First-principles data

compound; symmetry; method; highest polar longitudinal frequency [cm-1]
CaHf(SO4)3; No. 161; r²SCAN; 1327
ordered MgTe0.2Se0.8; No. 156; r2SCAN and r2SCAN+rVV10; 337
Ca2HfO4; No. 61; r²SCAN; 681
AsS5F; No. 1; r2SCAN and r2SCAN+rVV10; 574
AgCuMgF6; No. 163; r2SCAN and HSE06; 500
Mg14CdZnO16; Pmmm; r²SCAN; 709
CdGaSbTe; No. 160; r2SCAN and r2SCAN+rVV10; 219
PbFCl-type NdSeF; -; r²SCAN; 393